{"compound": "RbIr2As2 (rubidium iridium arsenide)", "space_group": "I4/mmm", "method": "HSEsol", "electronic density of states near the Fermi level (within about 0.4 eV) [states/eV per atom]": 0.227}
{"compound": "Ti2ZrMoSe8", "space_group": "C2/m", "system": "-1.5% biaxial strain in the (100) plane", "method": "hybrid DFT (HSE06)", "electronic density of states near the Fermi level (within about 0.4 eV) [states/eV per atom]": 0.188, "near-E_F spin polarization [%]": 58.61, "max. atomic spin moment m_s [μB]": 1.727}
{"compound": "Sr2Rh2GeSi", "space_group": "P4mm", "method": "r2SCAN-L", "electronic density of states near the Fermi level (within about 0.4 eV) [states/eV per atom]": 0.521}
{"compound": "A15 Nb3Ge", "space_group": "Pm-3n", "method": "rev-vdW-DF2", "electronic density of states near the Fermi level (within about 0.4 eV) [states/eV per atom]": 1.118}